- NbRuCN (space group P3m1, No. 156): MACE-MPA-0 (machine-learned potential) volume of the unit cell 44.21 Å³, number of atoms in the cell 4, volume per atom 11.05 Å³
- laitakarite (Bi₄Se₃): GFN1-xTB (tight binding) unit cell volume (hexagonal axes) 576.6 Å³, number of formula units Z 3
- HfV₅Sn₂ (space group P-4m2, No. 115): PET-OMat-S (machine-learned potential) unit cell volume (Z = 1) 131.1 Å³
- HfZrRh4 (space group F-43m): PBEsol unit cell volume 383.4 Å³, number of atoms in the cell 24, volume per atom 15.97 Å³
- HfGa₂ (space group P6/mmm, No. 191): HSE06 unit cell volume 52.24 Å³, number of formula units Z 1, volume per atom 17.41 Å³
- Sn (space group Fm-3m): MACE-MPA-0 (machine-learned potential) unit-cell volume (4 atoms) 109.9 Å³
- CaFe2PtO6 (space group Pbca): r2SCAN volume of the unit cell (Z = 8) 976.8 Å³
- PbZnS₂ (space group P3m1, No. 156): PBEsol volume of the conventional unit cell (Z = 1) 101.6 Å³, volume per atom 25.39 Å³
- Ba₄HfSnTi₂O₁₂ (space group Amm2, No. 38): PBEsol volume of the conventional unit cell (Z = 2) 542.1 Å³, volume per atom 13.55 Å³
- B3 AlP: rSCAN volume of the unit cell 163.8 Å³, number of atoms in the cell 8, volume per atom 20.48 Å³
- Cr₄O (space group C222, No. 21): r2SCAN volume of the unit cell 122.6 Å³, number of atoms in the cell 10
- BaPbGeI₄ (space group P2/m, No. 10): r2SCAN+rVV10 cell volume 651.8 Å³, number of atoms in the cell 14
- SrCo₂GeP (space group I4mm, No. 107): PBEsol unit-cell volume (Z = 2) 165.4 Å³
- HfSn2Se6 (space group C2/m): optB88-vdW unit cell volume 487.7 Å³, number of atoms in the cell 18, volume per atom 27.10 Å³
- NaLiCl2 (space group P4/mmm): revPBE+D3(BJ) volume of the unit cell 75.97 Å³, number of formula units Z 1, volume per atom 18.99 Å³
- IrAl₈ (space group I4/mmm, No. 139): GAM volume of the conventional unit cell (18 atoms) 268.1 Å³, volume per atom 14.90 Å³